Simulation summary

r2SCAN predicts that ScHfAl (space group I4mm) has an abs(CQ) for Hf of 716 MHz, a Hf NQR frequency ν_NQR (highest line) of 154 MHz, a Vzz(Al) of -1.81 ×10²¹ V/m², a η of the EFG at Al of 0.00, an abs(CQ) for Al of 6.42 MHz and an Al NQR frequency ν_NQR (highest line) of 1.93 MHz.

r2SCAN predicts that Cd4Al6O12S (space group I-43m) has a single-axis rms displacement u_rms (Cd, 0 K) of 0.040 Å, a single-axis rms displacement u_rms (Al, 0 K) of 0.044 Å, a single-axis rms displacement u_rms (O, 0 K) of 0.058 Å and a single-axis rms displacement u_rms (S, 0 K) of 0.051 Å.

PBEsol gives MgZn3O4 (space group No. 166) (at 2 GPa) a volume of 9.5 A^3/atom.

r²SCAN+U predicts that neutral V_O in La2W19O57 (space group No. 2) (O-rich) has a defect formation energy of 4.21 eV.

HSE06 gives TiPdGe (space group F-43m) a calculated energy gap of 1.00 eV.

r2SCAN predicts that NdRuSi (space group No. 129) has a Vzz(Ru) of 5.25 ×10²¹ V/m², a η of the EFG at Ru of 0.00, an abs(CQ) for Ru of 58.4 MHz, a Ru NQR frequency ν_NQR (highest line) of 17.5 MHz, a Vzz(Si) of 0.32 ×10²¹ V/m² and a η of the EFG at Si of 0.00.

r2SCAN gives Cs2Li14Pb3O14 (space group Immm) an electron–LO-phonon coupling constant αe of 2.22, a polaron binding energy E_pol (electron) of 136 meV, an electron polaron effective mass of 0.92 m0 and a mean energy of the longitudinal polar phonons of 59 meV.

r²SCAN+rVV10 predicts that Sn2P2O7 (space group C2/c) has a calculated Eg^dir (with SOC) of 2.79 eV.

r²SCAN+rVV10 gives CeHIBr (space group No. 164) a NV (300 K) of 2.5e+21 per cm³, an E(VB) − E(VB−1) in the spin channel of the valence-band maximum of 0.00 eV and an energy separation between the spin-up and spin-down valence-band maxima of 1.66 eV.

r2SCAN gives Ni2In9 (space group No. 10) a mean Bader basin volume V_Bader of Ni of 14.8 Å³ and a mean Bader basin volume V_Bader of In of 24.6 Å³.

r²SCAN+rVV10 predicts that a film of cubic Cs2TeBr6(100) on tetragonal SrO2(001) has a work of separation W_sep of 0.177 J/m², a shortest distance across the interface of 2.97 Å and a potential step due to the interface dipole of -0.00832 eV.

HSE06 predicts that MgMn3CrO8 (space group No. 8) has a magnitude of the largest Mn magnetic moment within atomic spheres of 3.33 μ_B and a magnitude of the largest Cr magnetic moment within atomic spheres of 2.44 μ_B.

r²SCAN+rVV10 with HSE06 band edges predicts that P_i in chalcopyrite CdSnP2 (space group No. 122) has a number of unpaired electrons in the +1 charge state of 0.00, a number of unpaired electrons in the 0 charge state of 1 and a number of unpaired electrons in the -1 charge state of 0.00.

r2SCAN predicts that MnAl2Se2S2 (space group No. 5) has a volume of 23.4 A^3/atom.

r2SCAN predicts that Ba3Sn2 (space group No. 96) has an ordinary index of refraction no (E ⊥ c) of 4.347 and a refractive index nc (E ∥ c) of 4.308.

HSE06 predicts that MgZn2P2 (space group No. 164) has a softest optical mode frequency at q = 0 (negative if unstable) of 104.0 cm⁻¹.

r²SCAN+rVV10 predicts that CsAlSbH (space group No. 160) has an Al–H nearest-neighbor distance of 1.65 Å, an Al–Sb nearest-neighbor distance of 2.70 Å and a Cs–H nearest-neighbor distance of 2.93 Å.

r²SCAN+rVV10 predicts that C24H40N2O12 (space group P-1) has an electron effective mass in a direction tilted 6 degrees from the a axis of 21 m0 and an electron effective mass at 18° from the b axis of 39 m0.

r2SCAN predicts that La2Pt3P (space group No. 69) has a 3p-projected electron count per P site in the occupied bands of 3.7 and a normalized first moment of the occupied P 3p projected density of states about EF of -3.93 eV.

r2SCAN gives Li2US4 (space group Imma) an electron effective mass of 7.80 m0.

r²SCAN+U gives Cr3Nb6O11 (space group No. 164) an average partial charge on chromium by Bader partitioning of 1.59 e, an average partial charge on niobium by Bader partitioning of 1.63 e and an average partial charge on oxygen by Bader partitioning of -1.32 e.

HSE06 + spin-orbit coupling predicts that electrons in ZnInGaTeSe3 (space group P1) has a 600 K Seebeck coefficient when doped to 1e+18 carriers per cubic centimeter of -362 μV/K, a 600 K Seebeck coefficient when doped to 1e+19 carriers per cubic centimeter of -180 μV/K and a 600 K Seebeck coefficient when doped to 1e+20 carriers per cubic centimeter of -81 μV/K.

r2SCAN predicts that GeTe2O6 (space group No. 15) has a G-modulus of 10.2 GPa, a modulus of elasticity in tension of 24.4 GPa, a ν of 0.19, a calculated density of 3.70 g/cc, an incompressibility K of 4.9 GPa and a universal anisotropy factor AU of 15.

r2SCAN gives the (110) surface of NpAl2 (space group Fd-3m) (ending in half a plane of Al over NpAl) a surface energy of 1.40 J/m².

HSE06 predicts that Li substituting for Ga (site 1 of 2) in MgGa3 (space group I4/mmm) (6.67% Li) has a density of states N(E) averaged over approximately EF ± 0.4 eV of 0.320 states/eV per atom.

r²SCAN+U+rVV10 shifted to the HSE06 gap predicts that MnPuCl6 (space group No. 12) has an index of refraction for b-polarized light (589 nm) of 1.92, a principal refractive index at 589 nm (54° from a) of 2.06 and a refractive index at 36° from [001] at a wavelength of 589 nm of 2.74.

r²SCAN with HSE06 band edges gives V on Cu's site in Cu2SiSeS2 (space group Imm2) (in the growth that favours it most) (remark: further charges may be stable) a formation energy in the +2 charge state with the Fermi level at the valence band maximum of 1.23 eV and a formation energy in the +1 charge state with the Fermi level at the valence band maximum of 1.38 eV.

r2SCAN predicts that NbNiAs2 (space group No. 62) has a plasma energy ħω_p along a of 2.8 eV, a b-axis plasma energy of 2.9 eV and a plasma frequency ωp along c of 2.4 eV.

r²SCAN+rVV10 gives CuGaI2Br2 (space group C2) a Ga–Br nearest-neighbor distance of 2.37 Å, a Cu–Br nearest-neighbor distance of 2.46 Å and a Ga–I nearest-neighbor distance of 2.55 Å.

r2SCAN predicts that La2Mg2In3 (space group No. 63) has a plasma frequency ωp of 2.30 eV, an rms Fermi velocity ⟨v_F²⟩^(1/2) of 4.17 ×10⁵ m/s, a ρ·λ of 40.9 ×10⁻¹⁶ Ω m², a minimum plasma frequency of 1.63 eV, a maximum plasma frequency of 3.15 eV and a ρλ product along the best axis of 21.9 ×10⁻¹⁶ Ω m².

PBEsol gives Pd10ZnAg (space group C2/m) a density of states N(E) averaged over approximately EF ± 0.4 eV of 1.253 states/eV per atom, an arithmetic mean of the Voigt and Reuss shear moduli of 54.20 GPa, a Hill-averaged Young's modulus of 148.4 GPa, a polycrystalline Poisson's ratio ν (Hill average) of 0.369, a longitudinal wave velocity of the polycrystalline aggregate of 4.724 km/s and a polycrystalline shear wave velocity of 2.149 km/s.

r2SCAN predicts that Ba3Pd2Zn2 (space group No. 71) has a compression modulus of 28 GPa.